Calculated properties

Crystal; Symmetry; Functional; Remark; Magnetic moment per formula unit [μB]
KNaBe2N2; Aea2; r2SCAN; -; 0.00
Be₂ScF₇ (beryllium scandium fluoride); No. 65; PBE; -; 0.00
Y2RhPt5; P-3m1; r2SCAN; the magnetic order is undecided; 0.30
KMnTe2; I-4m2; r2SCAN; -; 4.0
AuInMn₃O₈ (gold indium manganese oxide); No. 8; PBE; another spin order may be lower; 8.97
LaCu₂Sb₂ (lanthanum copper antimonide); No. 129; r2SCAN; -; 0.00
Ca4Ru7Sb6; Im-3m; r2SCAN; -; 0.00
FeMnB₂ (iron manganese boride); No. 26; PBE; -; 3.16